Simulation summary

Within LAK, RbNaBi₂Ti₄O₁₂ (space group Amm2, No. 38) is found to have a calculated energy band gap of 3.20 eV.